Simulation summary

tetragonal AcAl2GePt (space group I4mm, tetragonal) by r2SCAN -> optical reflectivity R at 450 nm 52 %, optical reflectivity R at 550 nm 54 %, optical reflectivity R at 633 nm 53 %, optical reflectivity R at 650 nm 52 %